Computed values

Crystal, Space group, Method, Density of electronic states at εF [per eV per atom]
KCuAm2S4 (potassium copper americium sulfide), Cmcm, r2SCAN, 0.60
PdPtBi6, C2/m, r²SCAN+rVV10, 0.51
ordered Mg0.25Zn0.75Ni, P4/mmm, r2SCAN, 0.27
SrMg4Ag, Pmma, r2SCAN, 0.48
F5 Mn3 O1, P-1, r²SCAN+U, 0.15
Ti3FeN (titanium iron nitride), Cmcm, r2SCAN, 0.46
MgB (magnesium boride), R-3m, r2SCAN, 0.22
Mg-Cu-In compound MgCu6In, Amm2, r2SCAN, 0.31